Computed values

| compound | space group | functional | remark | result |
|---|---|---|---|---|
| Sr2TaO4 | I4/mmm, #139 | r²SCAN | - | conventional cell volume 203.8 Å³; number of formula units Z 2; volume per atom 14.56 Å³ |
| cadmium difluoride | Pnnm, #58 | rev-vdW-DF2 | doubtful | conventional cell volume 93.17 Å³; number of formula units Z 2 |
| BiSc2InN4 | P4/mmm, #123 | GGA-PBEsol | - | conventional cell volume (8 atoms) 103.3 Å³ |
| Ni2In3 | P-3m1 | r2SCAN+rVV10 | - | conventional cell volume (Z = 1) 86.76 Å³ |
| CuBr3 | R-3m, #166 | PET-OMAD-S (machine-learned potential) | - | conventional cell volume (hexagonal axes) 302.9 Å³; number of formula units Z 3 |
| RbBaHgBi | F-43m | WC | - | conventional cell volume (16 atoms) 595.9 Å³ |
| AgAl2Au | Cmmm, #65 | GGA-PBE | - | conventional cell volume (8 atoms) 140.1 Å³ |
| ZrNi5Sb | P4/mmm, #123 | r²SCAN | - | conventional cell volume (7 atoms) 99.12 Å³; volume per atom 14.16 Å³ |
| CuIrS2 | P2_1/m, #11 | PET-OMat-S (machine-learned potential) | - | conventional cell volume 149.5 Å³; number of formula units Z 2 |
| Nb2MnRu3 | P4/mmm | r²SCAN | - | conventional cell volume 91.92 Å³; number of formula units Z 1; volume per atom 15.32 Å³ |
| dipotassium monoxide | P4_2/mnm, #136 | N12 | - | conventional cell volume 153.5 Å³; number of atoms in the cell 6; volume per atom 25.58 Å³ |
| Th3Pt4 | R-3, #148 | r²SCAN | - | conventional cell volume (hexagonal axes) 954.7 Å³; number of formula units Z 6; volume per atom 22.73 Å³ |
| V2MoRu | Fm-3m, #225 | PET-OMAD-S (machine-learned potential) | - | conventional cell volume 215.9 Å³; number of atoms in the cell 16 |
| strontium thiocyanate | P-4m2, #115 | r²SCAN | - | conventional cell volume (7 atoms) 143.8 Å³ |
| silicon(IV) oxide | Pna2_1, #33 | rigid-ion Morse (force field) | doubtful | conventional cell volume (12 atoms) 181.5 Å³ |
| Hf2B3C | Imm2, #44 | GGA-PBEsol | - | conventional cell volume (Z = 2) 112.9 Å³ |
| NaSbSeS | P2/m, #10 | PET-OMat-S (machine-learned potential) | - | conventional cell volume (8 atoms) 199.7 Å³ |
| C4H4BI3N2 | P-1 | r2SCAN+rVV10 | - | conventional cell volume 473.9 Å³; number of formula units Z 2 |
| Ba8CoTi3Si8O32 | P4, #75 | r2SCAN+U | - | conventional cell volume 762.3 Å³; number of formula units Z 1 |
| SiSn | I-4m2, #119 | GGA-PBEsol | - | conventional cell volume 83.96 Å³; number of formula units Z 2 |
| Cu2ZnGa2Se3S2 | Cm, #8 | r²SCAN | - | conventional cell volume 413.4 Å³; number of atoms in the cell 20 |
| Sr2ZrTiO6 | P4/mcc | PW91 | - | conventional cell volume 264.5 Å³; number of formula units Z 2; volume per atom 13.23 Å³ |
| CuPdTe3 | R-3m, #166 | r2SCAN+rVV10 | - | conventional cell volume (hexagonal axes, Z = 6) 715.8 Å³ |
| VRuSi | F-43m | PET-OMat-S (machine-learned potential) | - | conventional cell volume 186.3 Å³; number of formula units Z 4; volume per atom 15.52 Å³ |
| ytterbium(II) telluride | Fm-3m, #225 | PBE0 | - | conventional cell volume (8 atoms) 262.2 Å³; volume per atom 32.77 Å³ |
| Zr3Sn2S3Se7 | P3m1, #156 | r2SCAN+rVV10 | - | conventional cell volume 377.3 Å³; number of atoms in the cell 15; volume per atom 25.15 Å³ |
| BaSrCu | I4mm, #107 | r²SCAN | - | conventional cell volume 225.4 Å³; number of atoms in the cell 6 |
| Heusler ZrCu2Al | Fm-3m | r²SCAN | - | conventional cell volume (16 atoms) 239.4 Å³ |
| LiTiO2 | Pmc2_1, #26 | r²SCAN | - | conventional cell volume 290.6 Å³; number of atoms in the cell 32 |
| SbB3O6 | P2_13, #198 | r²SCAN | - | conventional cell volume 1597 Å³; number of atoms in the cell 40 |
| YBi3(AsO4)4 | P-4m2, #115 | r²SCAN | - | conventional cell volume (Z = 1) 334.8 Å³; volume per atom 13.95 Å³ |
| barium manganate(VI) | I4_1/amd, #141 | GGA-PBE | - | conventional cell volume 432.2 Å³; number of atoms in the cell 24 |